At the r2SCAN+rVV10 level, I4/mmm Pt2Si(112) on Pnma Ca3AsN(100) (remark: this method failed a lab check: work of separation) shows a work of separation (WoS) of 1.81 J m-2.

According to r2SCAN+rVV10, P-4m2 HgCdTe2(112) [zincblende (110)] on P-4m2 InGaSb2(112) [zincblende (110)], fit 4 has an interfacial separation energy per unit area of 0.91 J m-2, a minimum atom–atom separation across the interface of 2.68 Å and an interface dipole energy of 0.14 eV.

At the r2SCAN+rVV10 level, InGaO3(11-20) [P63/mmc]/niobium iron antimonide (110) [F-43m] shows a work of separation (WoS) of 2.31 J m-2, a closest atomic contact across the interface of 1.97 Å and an interface dipole potential of -0.08 eV.

According to r2SCAN+rVV10, Fm-3m CeO2(111) on P63mc GaN(0001)A has a work of separation (WoS) of 1.93 J m-2, a closest atomic contact across the interface of 1.89 Å and an interface dipole potential of -0.83 eV.

At the r2SCAN+rVV10 level, Ti9Se2(010) [Pbam]/tantalum(110) [Im-3m] shows a work of separation (WoS) of 3.21 J m-2, a closest atomic contact across the interface of 2.56 Å and a work function of Ti9Se2 minus that of Ta of -0.98 eV.

According to r2SCAN+rVV10, bismuth orthosilicate (100) [I-43d]/barium hexafluoronickelate(IV) (10-10) [R-3m] has a work of separation (WoS) of 0.364 J m-2, a closest atomic contact across the interface of 2.30 Å and an interface dipole potential of -0.307 eV.

At the r2SCAN+rVV10 level, Al2Ge2O7(100) [C2/c]/In4Sn3O12(001) [P-1] shows a work of separation (WoS) of 1.45 J m-2, a closest atomic contact across the interface of 1.75 Å and an interface dipole potential of 2.20 eV.

At the r2SCAN+rVV10 level, P63mc MoN(11-20) on R3m MoS2(0001) (remark: this method failed a lab check: work of separation) shows a work of separation (WoS) of 1.35 J m-2.